crystal & space group & functional & result \\
\hline
Sc₄PdAu₃ & Pmmm & DFT-r2SCAN & ⟨q_Bader⟩(Sc) 1.65 e; ⟨q_Bader⟩(Pd) -1.54 e; ⟨q_Bader⟩(Au) -1.68 e \\
C₁₂H₁₉BO₄ & P1̄ & DFT-HSE06 & theoretical smallest valence-to-conduction band separation at the same k-point 4.48 eV; theoretical band-gap energy (incl. SOC) 4.48 eV \\